Formula & Symmetry & Case & Theory & Remark & Result \\
\hline
amorphous HfO$_2$ & - & point defect Cd$_\text{Hf}$, average over sites & DFT (r2SCAN) & the same calculation in HSE06 failed its lab check; a learned potential made the glass & (0/1-) level relative to the valence band maximum 0.89 eV; (1-/2-) level relative to the valence band maximum 0.62 eV; (0/2-) level relative to the valence band maximum 0.75 eV \\
tetragonal ordered In$_{0.5}$Ga$_{0.5}$N & I$\bar{4}$2d & point defect Fe$_\text{Ga}$ & hybrid DFT (HSE06) & - & (1+/0) level relative to the valence band maximum 0.07 eV; (1+/0) level's depth below the conduction band minimum 1.43 eV \\
4H-zinc sulphide & - & point defect S$_\text{Zn}$, 2b site (1/3, 2/3, 0.25) & r2SCAN with HSE06 band edges & - & (1-/2-) level relative to the valence band maximum 2.34 eV; (1-/2-) level's depth below the conduction band minimum 1.06 eV \\
monoclinic ordered CaSe$_{0.2}$S$_{0.8}$ & C2/m & point defect V$_\text{S}$, on the 4i (0.4, 0, 0.1) site & r2SCAN with HSE06 band edges & further charges may be stable & (2+/1+) level relative to the valence band maximum 1.55 eV; (2+/1+) level's depth below the conduction band minimum 1.68 eV; (1+/0) level relative to the valence band maximum 2.65 eV; (1+/0) level's depth below the conduction band minimum 0.58 eV \\
1T-hafnium disulphide & - & point defect Mo$_\text{Hf}$ & DD-RSH-CAM & - & (1+/0) level relative to the valence band maximum 0.30 eV; (1+/0) level's depth below the conduction band minimum 1.81 eV \\
orthorhombic VBa$_2$N$_3$ & Cmce & point defect Ni$_\text{V}$ & hybrid DFT (HSE06) & - & (2+/1+) level relative to the valence band maximum 0.39 eV; (2+/1+) level's depth below the conduction band minimum 2.01 eV; (1+/0) level relative to the valence band maximum 1.47 eV; (1+/0) level's depth below the conduction band minimum 0.93 eV; (0/1-) level relative to the valence band maximum 1.58 eV; (0/1-) level's depth below the conduction band minimum 0.82 eV \\
monoclinic As$_2$Se$_2$S & C2/m & point defect Se$_\text{S}$ & hybrid DFT (HSE06) & - & (0/2-) level relative to the valence band maximum 0.88 eV; (0/2-) level's depth below the conduction band minimum 0.23 eV \\
orthorhombic calcium diselenite & Pbca & point defect Li$_\text{Ca}$ & r2SCAN with HSE06 band edges & - & (0/1-) level relative to the valence band maximum 1.23 eV; (0/1-) level's depth below the conduction band minimum 3.67 eV \\
K4GeSe4 & P-43n & Al on Ge's site, site 6c at 0.25 0.5 0 & hybrid DFT (HSE06) & - & (1+/0) level relative to the valence band maximum 0.78 eV; (1+/0) level's depth below the conduction band minimum 2.45 eV; (0/1-) level relative to the valence band maximum 1.02 eV; (0/1-) level's depth below the conduction band minimum 2.21 eV \\
monoclinic InAgTeS & Cc & point defect H$_\text{i}$ & hybrid DFT (HSE06) & - & (1+/0) level relative to the valence band maximum 1.14 eV; (1+/0) level's depth below the conduction band minimum 0.01 eV \\
LaPdSbO6 & P312 & W on Sb's site & r2SCAN with HSE06 band edges & - & (0/1-) level relative to the valence band maximum 3.00 eV; (0/1-) level's depth below the conduction band minimum 0.55 eV \\
triclinic strontium germanate & P$\bar{1}$ & point defect As$_\text{Ge}$, on the 2i (0.24, 0.2, 0.86) site & hybrid DFT (HSE06) & - & (1+/1-) level relative to the valence band maximum 3.69 eV; (1+/1-) level's depth below the conduction band minimum 1.56 eV \\
Na2BeB2O5 & C2/c & Na vacancy & r2SCAN with HSE06 band edges & further charges may be stable & (0/1-) level relative to the valence band maximum 2.07 eV; (0/1-) level's depth below the conduction band minimum 4.69 eV \\
rhombohedral LaOF & R-3m & N on O's site & DD-RSH-CAM & - & (3+/2+) level relative to the valence band maximum 2.46 eV; (3+/2+) level's depth below the conduction band minimum 5.07 eV; (0/1-) level relative to the valence band maximum 3.49 eV; (0/1-) level's depth below the conduction band minimum 4.04 eV \\
tetragonal bismuth pentafluoride & I4/m & point defect Zr$_\text{Bi}$ & hybrid DFT (HSE06) & - & (1+/0) level relative to the valence band maximum 1.28 eV; (1+/0) level's depth below the conduction band minimum 2.83 eV; (0/1-) level relative to the valence band maximum 2.74 eV; (0/1-) level's depth below the conduction band minimum 1.37 eV \\
triclinic Ca$_2$Se$_3$O$_8$ & P$\bar{1}$ & point defect Li$_\text{Ca}$, on the 2i (0.21, 0.34, 0.04) site & DD-RSH-CAM & - & (1+/1-) level relative to the valence band maximum 1.95 eV; (1+/1-) level's depth below the conduction band minimum 4.75 eV \\
cubic ordered Mg$_{0.75}$Hg$_{0.25}$S & P$\bar{4}$3m & point defect V$_\text{S}$ & DD-RSH-CAM & further charges may be stable & (2+/0) level relative to the valence band maximum 2.23 eV; (2+/0) level's depth below the conduction band minimum 1.58 eV \\
orthorhombic Lu$_2$BaO$_4$ & Pnma & point defect H$_\text{i}$ & r2SCAN with HSE06 band edges & - & (1+/1-) level relative to the valence band maximum 3.61 eV; (1+/1-) level's depth below the conduction band minimum 1.08 eV \\
Pr5Si2O8(SeO3)3F & P-1 & Zr on Pr's site, site 2i at 0.35 0.47 0.26 & hybrid DFT (HSE06) & 4f levels left out & (1+/1-) level relative to the valence band maximum 3.41 eV; (1+/1-) level's depth below the conduction band minimum 2.17 eV \\
rhombohedral Al$_4$B$_6$O$_{15}$ & R3 & point defect F$_\text{O}$, Wyck. 9b, frac. coords. 0.17 0.8 0.9 & r2SCAN with HSE06 band edges & - & (1+/1-) level relative to the valence band maximum 4.89 eV; (1+/1-) level's depth below the conduction band minimum 2.87 eV \\
rock salt quicklime & - & point defect Cl$_\text{O}$ & hybrid DFT (HSE06) & further charges may be stable & (1+/0) level relative to the valence band maximum 5.27 eV; (1+/0) level's depth below the conduction band minimum 0.04 eV \\
tetragonal WSc$_2$O$_6$ & P4$_2$/mnm & point defect Sc$_\text{W}$ & DD-RSH-CAM & further charges may be stable & (1-/2-) level relative to the valence band maximum 0.83 eV; (1-/2-) level's depth below the conduction band minimum 4.04 eV; (2-/3-) level relative to the valence band maximum 1.94 eV; (2-/3-) level's depth below the conduction band minimum 2.93 eV \\
rhombohedral Nb$_2$Ba$_4$TeO$_{12}$ & R3m & point defect Te$_\text{i}$ & hybrid DFT (HSE06) & further charges may be stable & (2+/0) level relative to the valence band maximum 3.03 eV; (2+/0) level's depth below the conduction band minimum 1.40 eV \\
Er2HfS5 & Pnma & interstitial Hf & hybrid DFT (HSE06) & further charges may be stable; 4f levels left out & (4+/3+) level relative to the valence band maximum 0.93 eV; (4+/3+) level's depth below the conduction band minimum 1.14 eV; (3+/2+) level relative to the valence band maximum 1.16 eV; (3+/2+) level's depth below the conduction band minimum 0.92 eV; (2+/1+) level relative to the valence band maximum 1.59 eV; (2+/1+) level's depth below the conduction band minimum 0.49 eV \\